Computed values

With r²SCAN, we obtain for orthorhombic LuPt2Si2 in Cmme, no. 67 a calculated density of 12.33 g/cc, a ΔE vs. competing phases of -17 meV per atom, an energy of cohesion of 6.09 eV/atom and a Fermi-level density of states of 0.39 per eV per atom.